cation-first Cd$_4$STe$_3$-on-GaSb heterojunction at a strain of +0% / VASP (PBE) (remark: positive if it keeps its carrier in the second material) / valence band offset 0.918 eV / conduction band offset -0.418 eV
In2PSb on InAs at +0.8% strain, cation first / VASP (LAK) (remark: positive if it keeps its carrier in the second material) / valence band offset -0.324 eV / conduction band offset 0.248 eV